DFT results

AgUS3 [C2/m, #12] | an independent-particle absorption spectrum (r2SCAN, shifted to HSE06's gap) | calculated height of the onset of absorption above the band gap 0.13 eV | birefringence at 589 nm 0.534 | refractive index at 589 nm 3.11
ordered In1.25Ga0.75Te5 [I-4, #82] | an independent-particle absorption spectrum (r2SCAN+rVV10, shifted to HSE06's gap) | calculated height of the onset of absorption above the band gap 0.07 eV
alpha-tin(II) selenide [Pnma, #62], gap: HSE06, wavelength: 589, thickness: 500 | an independent-particle absorption spectrum (r2SCAN+rVV10, shifted to HSE06's gap) | calculated height of the onset of absorption above the band gap 0.36 eV | refractive index at 589 nm 5.09 | birefringence at 589 nm 0.704; vs experiment: refractive index 3.595 (extrapolated to infinite wavelength)
Sr2Ca2Bi2O [I4/mmm], gap: HSE06, wavelength: 248, thickness: 500 | an independent-particle absorption spectrum (r2SCAN, shifted to HSE06's gap) | calculated height of the onset of absorption above the band gap 0.15 eV | refractive index at 248 nm 2.11 | birefringence at 248 nm 0.254